Computed values

YScO3 (yttrium scandate) (Ibca, no. 73), Zr incorporated on the Y sublattice, 8e Wyckoff site, (x, y, z) = (0, 0.25, 0.04) by r²SCAN with HSE06 band edges -> transition level above valence band (-1/-2) 5.35 eV, transition level below conduction band (-1/-2) 0.26 eV, transition level above valence band (-2/-3) 5.46 eV, transition level below conduction band (-2/-3) 0.15 eV
BeCdSn2As4 (I-4, no. 82), In incorporated on the Cd sublattice by r²SCAN+rVV10 with HSE06 band edges (remark: further charges may be stable) -> transition level above valence band (+1/0) 0.83 eV, transition level below conduction band (+1/0) 0.01 eV
MgCdTe2 (Pmc21, no. 26), Li incorporated on the Mg sublattice by DD-RSH-CAM -> transition level above valence band (+1/-1) 0.50 eV, transition level below conduction band (+1/-1) 2.46 eV
KErO2 (R-3m, no. 166), H interstitial defect by r²SCAN with HSE06 band edges (remark: 4f levels left out) -> transition level above valence band (+1/-1) 3.65 eV, transition level below conduction band (+1/-1) 1.99 eV
zinc-blende SiGe, Si vacancy, chemically ordered alloy by HSE06 hybrid DFT -> transition level above valence band (-2/-3) 1.04 eV, transition level below conduction band (-2/-3) 0.06 eV
BN (F-43m), Mg on B's site next to O on N's site by r2SCAN meta-GGA (remark: at or just beyond a band edge in HSE06) -> transition level above valence band (0/-2) 5.32 eV
diopside-type CaMgGe2O6, Sb incorporated on the Ge sublattice by r²SCAN with HSE06 band edges -> transition level above valence band (+1/0) 3.48 eV, transition level below conduction band (+1/0) 1.69 eV, transition level above valence band (0/-1) 3.82 eV, transition level below conduction band (0/-1) 1.35 eV
α-Mg3Bi2 (P-3m1), Li on Mg's site, site 1a at 0 0 0 by DD-RSH-CAM -> transition level above valence band (0/-1) 0.00 eV, transition level below conduction band (0/-1) 0.18 eV
K2LiAlH6 (R-3m), interstitial K by r²SCAN with HSE06 band edges -> transition level above valence band (+1/0) 3.59 eV, transition level below conduction band (+1/0) 0.10 eV
Y2OS2 (P21/c, no. 14), Y interstitial by HSE06 hybrid DFT -> transition level above valence band (+3/+2) 1.74 eV, transition level below conduction band (+3/+2) 1.84 eV, transition level above valence band (+2/+1) 2.60 eV, transition level below conduction band (+2/+1) 0.99 eV, transition level above valence band (+1/0) 2.97 eV, transition level below conduction band (+1/0) 0.61 eV
m-hafnia, defect pair of F incorporated on the O sublattice and La incorporated on the Hf sublattice by r2SCAN meta-GGA -> transition level above valence band (+1/0) -0.05 eV, transition level above valence band (0/-2) 4.73 eV
C18H6F6N2O4 (P21/c, no. 14), S incorporated on the F sublattice, 4e Wyckoff site, (x, y, z) = (0.33, 0.02, 0.72) by HSE06 hybrid DFT -> transition level above valence band (0/-1) 1.96 eV, transition level below conduction band (0/-1) 1.44 eV
CsTmZnTe3 (Cmcm, no. 63), Al incorporated on the Zn sublattice by r²SCAN+rVV10 with HSE06 band edges (remark: 4f levels left out) -> transition level above valence band (+1/-1) 1.93 eV, transition level below conduction band (+1/-1) 0.16 eV
AlAsO4 (aluminum arsenate) (P3121, no. 152), Mg incorporated on the Al sublattice by DD-RSH-CAM -> transition level above valence band (0/-1) 3.49 eV, transition level below conduction band (0/-1) 5.79 eV
delafossite CuRhO2 (R-3m, no. 166), O vacancy by r²SCAN with HSE06 band edges (remark: further charges may be stable) -> transition level above valence band (0/-1) 1.89 eV, transition level below conduction band (0/-1) 0.36 eV
BaAgSF (P4/nmm, no. 129), Ag vacancy by r²SCAN with HSE06 band edges -> transition level above valence band (0/-1) 0.07 eV, transition level below conduction band (0/-1) 2.45 eV
Sr3Co(CN)3 (P63/m, no. 176), S incorporated on the N sublattice by HSE06 hybrid DFT -> transition level above valence band (-1/-2) 1.25 eV, transition level below conduction band (-1/-2) 0.44 eV
K2Ca6Si4O15 (P2/c, no. 13), F incorporated on the O sublattice, on the 4g position, fractional coordinates 0.29, 0.49, 0.99 by HSE06 hybrid DFT -> transition level above valence band (+1/-1) 5.55 eV, transition level below conduction band (+1/-1) 1.11 eV
Mg3V2O8 (magnesium orthovanadate) (R-3m, no. 166), O vacancy, 18h position, fractional coordinates 0.15, 0.85, 0.58 by r²SCAN with HSE06 band edges (remark: further charges may be stable) -> transition level above valence band (+1/0) 3.71 eV, transition level below conduction band (+1/0) 1.27 eV
ZnInGaO4 (R3m), Na on Zn's site by DD-RSH-CAM (remark: further charges may be stable) -> transition level above valence band (0/-1) 1.95 eV, transition level below conduction band (0/-1) 2.52 eV
Li2O2 (lithium peroxide) (P-62m, no. 189), N incorporated on the O sublattice, 2e Wyckoff site, (x, y, z) = (0, 0, 0.31) by HSE06 hybrid DFT -> transition level above valence band (+1/0) 0.97 eV, transition level below conduction band (+1/0) 3.26 eV
θ-Al2O3 (C2/m), N on O's site next to a vacancy of Al by r2SCAN meta-GGA (remark: N_O–v_Al can rearrange into a lower defect) -> transition level above valence band (+1/0) 1.69 eV, transition level above valence band (0/-2) 1.74 eV
Cu2CdSiTe2S2 (Fmm2, no. 42), Tb incorporated on the Cd sublattice by HSE06 hybrid DFT (remark: 4f levels left out) -> transition level above valence band (+1/0) 1.15 eV, transition level below conduction band (+1/0) 0.02 eV
MgCd2S3 (Imm2, no. 44), In incorporated on the Cd sublattice by DD-RSH-CAM (remark: further charges may be stable) -> transition level above valence band (+1/0) 3.46 eV, transition level below conduction band (+1/0) 0.05 eV
chalcopyrite magnesium silicon phosphide, Si on the P site by DD-RSH-CAM -> transition level above valence band (+2/+1) 0.00 eV, transition level below conduction band (+2/+1) 2.18 eV, transition level above valence band (+1/0) 0.70 eV, transition level below conduction band (+1/0) 1.48 eV, transition level above valence band (0/-1) 1.34 eV, transition level below conduction band (0/-1) 0.84 eV
CaCN2 (calcium cyanamide) (R-3m, no. 166), Mn incorporated on the Ca sublattice by HSE06 hybrid DFT -> transition level above valence band (+1/0) 0.75 eV, transition level below conduction band (+1/0) 4.07 eV
chekhovichite (Bi2Te2O5(TeO3)2), O vacancy, 4e Wyckoff site, (x, y, z) = (0.06, 0.65, 0.34) by r²SCAN with HSE06 band edges -> transition level above valence band (+2/0) 2.12 eV, transition level below conduction band (+2/0) 1.94 eV, transition level above valence band (0/-2) 2.50 eV, transition level below conduction band (0/-2) 1.57 eV
LaNbO4 (lanthanum niobate) (I41/a, no. 88), Cl incorporated on the O sublattice by r²SCAN with HSE06 band edges (remark: further charges may be stable) -> transition level above valence band (+1/0) 4.10 eV
YMgInS4 (Imma, no. 74), In vacancy by HSE06 hybrid DFT (remark: further charges may be stable) -> transition level above valence band (+3/+1) 1.03 eV, transition level below conduction band (+3/+1) 0.69 eV, transition level above valence band (+1/-3) 1.50 eV, transition level below conduction band (+1/-3) 0.22 eV
BiSb3Te6 (P21/m, no. 11), Sb vacancy, 2e Wyckoff site, (x, y, z) = (0.58, 0.25, 0.64) by HSE06 hybrid DFT (remark: further charges may be stable) -> transition level above valence band (+1/-3) 0.12 eV, transition level below conduction band (+1/-3) 0.49 eV
AgCuAl2S4 (I-42m, no. 121), Sr incorporated on the Ag sublattice by DD-RSH-CAM (remark: further charges may be stable) -> transition level above valence band (+1/-1) 3.23 eV, transition level below conduction band (+1/-1) 0.06 eV
Ba3Zr2O7 (I4/mmm), O vacancy, site 2b at 0 0 0.5 by DD-RSH-CAM (remark: further charges may be stable) -> transition level above valence band (+2/+1) 4.20 eV, transition level below conduction band (+2/+1) 1.73 eV, transition level above valence band (+1/0) 5.16 eV, transition level below conduction band (+1/0) 0.77 eV